We ran HSE06+BSE on carbon diselenide (space group Pbcn, No. 60) and found that its binding energy of the first direct exciton is 1.952 eV.
When MgMnTeO6 (space group P312) is calculated with HSE06+BSE (remark: not the ground state), the binding energy of the first direct exciton is 1.683 eV and the spectral position of the lowest-energy bright exciton is 3.433 eV.
We ran HSE06+BSE on C4H4O2 (space group P2_1, No. 4) (at 1 gigapascals) and found that its binding energy of the first direct exciton is 2.567 eV and its spectral position of the lowest-energy bright exciton is 3.791 eV.
We ran HSE06+BSE on silicon disulfide (space group I4/mcm, No. 140) (lattice parameters set to SiSe2 values) and found that its binding energy of the first direct exciton is 1.584 eV and its 589 nm refractive index with excitonic contributions included is 2.030.
When SiO2 (space group P6322) (-0.8% uniaxial strain along [0001]) is calculated with HSE06+BSE, the binding energy of the first direct exciton is 1.317 eV and the 589 nm refractive index with excitonic contributions included is 1.503. In experiments on unstrained SiO2 (quartz, P3121), the refractive index is 1.553 (at 589.3 nm, 293 K). In experiments on unstrained SiO2 (α-quartz, P3121), the exciton binding energy is 0.6 eV (single crystal, approximate, absorption edge minus first exciton peak).
When rock-salt CaO (space group Fm-3m) (+1.5% shear strain between [110] and [001]) is calculated with HSE06+BSE, the binding energy of the first direct exciton is 0.480 eV, the spectral position of the lowest-energy bright exciton is 5.116 eV and the 589 nm refractive index with excitonic contributions included is 2.024. When unstrained CaO (Fm-3m) is measured, the refractive index is 1.837 (single crystal, at 589 nm, 298 K).
When Na3HF2 (space group Immm, No. 71) (uniaxial [001] strain of +1.6%, laterally clamped) is calculated with G0W0+BSE, the binding energy of the first direct exciton is 1.927 eV, the spectral position of the lowest-energy bright exciton is 7.307 eV and the 589 nm refractive index with excitonic contributions included is 1.468.